Computed values

| compound | space group | case | method | remark | result |
|---|---|---|---|---|---|
| Bi2OF4 | C2/c | - | DFT (r2SCAN) | - | in-plane effective electron mass m*e,∥ 1.4 m_0; m*_DOS (electrons) 2.4 m_0; 300 K effective density of conduction-band states NC 9.4e+19 cm⁻³; E_CB2 − E_CB1 0.27 eV; effective mass of a hole (m*h) 3.4 m_0; in-plane hole effective mass 2.4 m_0 |
| Sr2(Cl2)(SeO4)2 | C2/m | - | DFT (r2SCAN) | - | formation energy -1.52 eV per atom |
| RbLiSbCl6 | P312 | - | hybrid DFT (HSE06) | - | calculated smallest direct gap 1.01 eV; bandgap calculated with spin–orbit coupling (SOC) 0.89 eV |
| C6H8ClCuN2 | C2/c | - | r2SCAN+rVV10 | - | hydrostatic pressure coefficient of the energy gap -34.1 meV/GPa; calculated band gap volume deformation potential 0.54 eV; calculated change in the smallest direct energy gap per unit volumetric strain 0.54 eV; bulk modulus B 15.8 GPa |
| Ca2CdBi2 | Pnma | - | r2SCAN+rVV10 | - | magnetic moment 0.00 μB per atom |
| Ba2AmTaO6 | R-3 | - | DFT (r2SCAN) | - | saturation magnetization 0.45 T |
| (001)-oriented Hf2NiRuSb2 surface | I-42d | Ru (out of NiRu) termination above Hf2Sb2, from the bulk band edges | DFT (r2SCAN) | - | valence band maximum below the vacuum level 3.96 eV |
| VIr3/Si(110) contact | - | - | r2SCAN with HSE06 band edges | this method failed its lab check | n-type SBH 0.67 eV; p-type SBH 0.45 eV |
| Ba3TaAs3O | Pnma | - | r2SCAN + spin-orbit coupling | - | r2SCAN band gap with spin-orbit coupling 1.34 eV |
| GeSi4 | I-4m2 | P = 1 GPa | GFN1-xTB (tight binding) | - | minimum optical phonon frequency ω_min at the Γ point (imaginary modes negative) 73.43 cm⁻¹ |
| Sr3Ir4Zn4 | I-43m | - | DFT (r2SCAN) | - | V/N 21.3 A^3/atom |
| AgZn2InSe4 | I-42m | - | PET-MAD-S 1.6 (machine-learned potential) | - | V/N 25.2 A^3/atom |